| compound | space group | system | functional | result |
|---|---|---|---|---|
| La2Zr2O7 | C2/m | N_O defect, Wyck. 4i, x/a = 0.44, y/b = 0, z/c = 0.72 | DFT-HSE06 | transition level above valence band (+2/+1) 1.60 eV; transition level below conduction band (+2/+1) 4.03 eV; transition level above valence band (+1/0) 1.85 eV; transition level below conduction band (+1/0) 3.79 eV; transition level above valence band (0/-1) 2.11 eV; transition level below conduction band (0/-1) 3.53 eV |
| Ba3Bi2O5Se | P4/mmm | on the lattice of Ba3In2O5Se | SevenNet-0 (machine-learned potential) | lowest optical phonon at the zone centre (negative if imaginary) -157.4 cm⁻¹ |